Simulation summary

* Ba2 Cu2 In1 (space group Immm): HSEsol unit cell volume 289.5 Å³, number of formula units Z 2, volume per atom 28.95 Å³
* MnFeCoNi5 (space group Amm2): HSEsol cell volume (16 atoms) 177.0 Å³
* C1 N3 Nb2 Ti2 (space group P4/mmm): PBEsol cell volume V 80.70 Å³, number of formula units Z 1, volume per atom 10.09 Å³
* Ba2 Bi1 La1 O6 (space group C2/m): r2SCAN unit cell volume (Z = 2) 341.0 Å³, volume per atom 17.05 Å³